Computed values

| Crystal | Symmetry | Method | States at the Fermi level [per eV per atom] |
|---|---|---|---|
| CaPt₂Si | P6₂22, no. 180 | r²SCAN | 0.38 |